1. Cu2MgSiSe2S2 [Pmn21]: r2SCAN+rVV10 cell volume 319.8 Å³, number of formula units Z 2
2. triclinic ReWCr$_{10}$ [P$\bar{1}$, no. 2]: DFT (r2SCAN) cell volume (12 atoms) 144.9 Å³
3. hexagonal CoTe [P6$_{3}$/mmc, no. 194]: DFT-PBE cell volume (4 atoms) 69.77 Å³
4. monoclinic Sb$_{16}$Te$_{5}$Se [P2/m, no. 10]: r2SCAN+rVV10 cell volume 689.7 Å³, number of formula units Z 1
5. cubic HfAu [Pm$\bar{3}$m, no. 221]: AM05 cell volume (Z = 1) 37.68 Å³
6. hexagonal InBr$_{2}$I [P6$_{3}$/mmc, no. 194]: DFT (r2SCAN) cell volume (Z = 2) 382.5 Å³
7. nitratine (NaNO$_{3}$) [R$\bar{3}$c, no. 167]: rev-vdW-DF2 cell volume (hexagonal axes) 372.6 Å³, number of formula units Z 6
8. hexagonal BaTaS$_{3}$ [P6$_{3}$/mmc, no. 194]: DFT-PBEsol cell volume 226.5 Å³, number of formula units Z 2
9. anglesite (PbSO$_{4}$): PET-OMATPES (a learned potential that was trained on r2SCAN), at its own relaxed structure and not DFT's cell volume (24 atoms) 316.6 Å³, volume per atom 13.19 Å³
10. Rb5AgO2Te [P4/mmm]: PBE0 cell volume (9 atoms) 310.4 Å³
11. L10 MnGa [P4/mmm, no. 123]: DFT-PBEsol (remark: not the ground state) cell volume (Z = 1) 25.49 Å³
12. orthorhombic MnCoGe$_{4}$ [Aea2, no. 41]: DFT (r2SCAN) cell volume 374.2 Å³, number of atoms in the cell 24
13. monoclinic NaLa$_{2}$InTe$_{4}$ [P2/m, no. 10]: B3LYP cell volume (8 atoms) 309.8 Å³
14. monoclinic ordered LaAl$_{0.5}$Ga$_{0.5}$O$_{3}$ [P2$_{1}$/c, no. 14]: DFT-PBEsol cell volume (20 atoms) 224.7 Å³
15. monoclinic Ba$_{6}$IrO$_{2}$ [C2/m, no. 12]: DFT-PBEsol cell volume 756.5 Å³, number of atoms in the cell 18
16. ZrTaSiGe [Pmm2]: DFT-PBE cell volume 141.8 Å³, number of atoms in the cell 8
17. rock salt CaS: DFT (r2SCAN) cell volume (8 atoms) 185.6 Å³
18. tetragonal LiGaSe$_{2}$ [P$\bar{4}$m2, no. 115]: DFT (r2SCAN) cell volume 92.09 Å³, number of atoms in the cell 4
19. tetragonal Ag$_{8}$O$_{7}$ [I$\bar{4}$m2, no. 119]: DFT (r2SCAN) cell volume 450.3 Å³, number of atoms in the cell 30, volume per atom 15.01 Å³
20. rhombohedral FeCo$_{3}$Ni$_{3}$ [R3, no. 146]: DFT (r2SCAN) cell volume (hexagonal axes) 226.0 Å³, number of atoms in the cell 21
21. zinc blende AlP: PBEsol+D3 cell volume (Z = 4) 163.7 Å³, volume per atom 20.46 Å³
22. Ti8MgPdZn2 [I4/mmm]: DFT-PBEsol cell volume (Z = 2) 387.1 Å³, volume per atom 16.13 Å³
23. orthorhombic Mg$_{2}$Ga$_{2}$PN$_{5}$ [Pna2$_{1}$, no. 33]: r2SCAN+rVV10 cell volume 440.4 Å³, number of atoms in the cell 40
24. tetragonal Na$_{7}$O$_{2}$Br$_{3}$ [I4/mmm, no. 139]: DFT (r2SCAN) cell volume 483.1 Å³, number of formula units Z 2, volume per atom 20.13 Å³